First-principles data

formula & space group & case & theory & result \\
\hline
Tl$_{2}$InPaCl$_{8}$ & P2/m & - & r²SCAN+rVV10 & V$_{zz}$(Tl) 20.9 ×10²¹ V/m²; asymmetry parameter of the electric field gradient at Tl 0.55; V$_{zz}$(In) -7.11 ×10²¹ V/m²; asymmetry parameter of the electric field gradient at In 0.04; absolute value of eQV_zz/h at the indium nucleus 133 MHz; highest zero-field quadrupole resonance frequency of the In nuclei 22.1 MHz \\
LuInO$_{3}$ & Pnma & - & r2SCAN & average Bader volume of Lu 12.2 Å3; average Bader volume of In 11.2 Å3; average Bader volume of O 13.2 Å3 \\
Cs$_{2}$CdSnTe$_{4}$ & I$\bar{4}$2m & - & r²SCAN+rVV10 & Pugh's ductility index (B/G) 1.76; v$_{l}$ 2.49 km s⁻¹; sound velocity v$_{T}$ (shear mode) 1.42 km s⁻¹; Debye sound velocity v$_{D}$ 1.57 km s⁻¹; T$_{Debye}$ 138 K; theoretical minimum κ$_{L}$ 0.26 W/m·K \\
Ba$_{3}$TeO$_{4}$Br$_{2}$ & Amm2 & - & r²SCAN+rVV10 & V$_{zz}$(Te) -40.1 ×10²¹ V/m²; asymmetry parameter of the electric field gradient at Te 0.00; V$_{zz}$(O) 9.90 ×10²¹ V/m²; asymmetry parameter of the electric field gradient at O 0.45; absolute value of eQV_zz/h at the oxygen nucleus 6.13 MHz; highest zero-field quadrupole resonance frequency of the O nuclei 1.77 MHz \\
CaB2C6 & Fmm2 & - & HSE06 & calculated minimum direct band gap 1.04 eV; calculated density 2.17 g/cc; formation energy ΔE$_{cp}$ relative to the most competing phases 42 meV per atom \\
AgZn$_{2}$BO$_{4}$ & I$\bar{4}$2m & - & PBEsol & formation energy per atom -1.51 eV per atom \\
NaBiO$_{3}$ & Pnma & - & G₀W₀@r²SCAN (with r²SCAN's spin-orbit coupling added) & calculated direct QP gap (G₀W₀+SOC) 1.57 eV; calculated ΔE$_{g}$ (direct minus fundamental, SOC-corrected G0W0) 0.00 eV \\
BaTiO$_{3}$ & P2$_{1}$/m & p-type carriers & HSE06 with spin–orbit coupling & thermopower S with 1e+18 carriers/cm³ at 600 K 743 μV/K; thermopower S with 1e+19 carriers/cm³ at 600 K 545 μV/K; thermopower S with 1e+20 carriers/cm³ at 600 K 348 μV/K; thermopower S with 1e+21 carriers/cm³ at 600 K 165 μV/K \\
SrAcGaTiO$_{6}$(110) & F$\bar{4}$3m & - & r2SCAN & surface ionization potential (IP) 6.33 eV \\
Ca3CuNi2(PO4)4 & C2/c & - & r²SCAN+U & O 2p PDOS per atom integrated over occupied states 5.1; occupied O 2p band center relative to the valence band maximum -3.00 eV \\
HfSe$_{2}$ & R$\bar{3}$m & free-standing 2D crystal, 4-layer stack & SCAN+rVV10 & energy of cleavage 0.25 J/m2 \\
FeRh$_{2}$In & P4/mmm & at 12 GPa & r²SCAN+SOC & magnetization M 1.13 μ_B/atom \\